Simulation summary

Mn5Ru3 (Cmmm, #65) | r2SCAN meta-GGA | ε″ (interband, 0.5 eV) 81 | ε″ (interband, 0.75 eV) 61 | ε″ (interband, 1 eV) 44 | ε″ (interband, 1.25 eV) 38 | ε″ (interband, 1.5 eV) 35 | ε″ (interband, 2 eV) 34
Fe2S3Sr (Pmc21, #26) | r2SCAN meta-GGA | maximum local moment m_max 3.08 μ_B | saturation magnetization 0.00 T | ferromagnetic stabilization energy relative to the lowest competing magnetic order -214 meV per magnetic atom